crystal & space group & functional & n(Si 3p) per atom summed over filled states & occupied Si 3p band center relative to the Fermi level [eV] \\
\hline
Ca3Si & Pnma & r2SCAN & 4.4 & -1.66 \\